Simulation summary

[DFT-r2SCAN] FeWV4 [P4/mmm, No. 123]: largest sphere-integrated spin magnetic moment = 2.26 μB
[DFT-r2SCAN] Hf2Gd2O5S2 [I4/mmm, No. 139]: largest sphere-integrated spin magnetic moment = 6.93 μB
[DFT-r2SCAN] NiY3Se2 [Immm, No. 71]: largest sphere-integrated spin magnetic moment = 0.17 μB
[DFT-r2SCAN] Gd3LaS6 [P21/m, No. 11]: largest sphere-integrated spin magnetic moment = 6.97 μB
[DFT-r2SCAN] filled skutterudite Fe4NaSb12: largest sphere-integrated spin magnetic moment = 1.64 μB, total energy of the lowest non-AM ordering minus that of the lowest AM ordering = -32 meV per magnetic atom; vs expt.: ordered moment 0.6 μB (filled skutterudite, powder, for Fe, 2 K, neutron diffraction)
[r2SCAN+U+rVV10] Mo2Rb3Cl9 [P63/mmc, No. 194]: largest sphere-integrated spin magnetic moment = 2.03 μB, total energy of the lowest non-AM ordering minus that of the lowest AM ordering = -2.9 meV per magnetic atom
[r2SCAN+U] Cr10BaO15 [Cmce, No. 64]: largest sphere-integrated spin magnetic moment = 2.77 μB, total energy of the lowest non-AM ordering minus that of the lowest AM ordering = -2.8 meV per magnetic atom
[r2SCAN+rVV10] cubic ReK2Br6: largest sphere-integrated spin magnetic moment = 1.96 μB
[r2SCAN+U] TiCr2La2BaO9 [Cmmm, No. 65]: largest sphere-integrated spin magnetic moment = 2.34 μB
[r2SCAN+U] MnRb2TeO6 [P-31c, No. 163]: largest sphere-integrated spin magnetic moment = 2.69 μB
[DFT-r2SCAN] TiNiPd6 [P4/mmm]: largest sphere-integrated spin magnetic moment = 1.25 μB